Calculated properties

| compound | symmetry | theory | absorption cross section per unit volume of a small sphere in water from 400 to 700 nm [μm²/μm³] | absorption cross section per unit volume of a small sphere in water from 700 to 1350 nm [μm²/μm³] |
|---|---|---|---|---|
| ordered PtIn0.5Ga1.5 | #26 | r²SCAN | 15 | 4.6 |
| intermetallic Ba4SrAl6 | #187 | r²SCAN | 18 | 7.0 |
| intermetallic Ni2Au2Zn3 | #12 | r²SCAN | 18 | 5.2 |
| Ca3NTe | #221 | r²SCAN | 9.5 | 27 |
| Sc2HfAs2 (scandium hafnium arsenide) | #127 | r²SCAN | 14 | 6.1 |
| MgIn2 | C2/m | r²SCAN | 3.7 | 1.0 |
| Zr4Ir3 | R-3m | r²SCAN | 14 | 5.7 |
| intermetallic NiPdCuAl | #119 | r²SCAN | 20 | 5.0 |
| intermetallic Ca2Pd3Al5 | #72 | r²SCAN | 26 | 4.6 |
| TiMoSb4 (titanium molybdenum antimonide) | #8 | r²SCAN | 7.9 | 2.7 |
| Sc8P3S4 | C2/m | r²SCAN | 22 | 12 |
| Sc6ZnAs2 | P-62m | r²SCAN | 19 | 5.0 |